DFT results

## ZrIn₇Hg₁₆Ag₈Se₃₂ (P1)
r2SCAN+rVV10 results
unit cell volume (64 atoms): 1811 Å³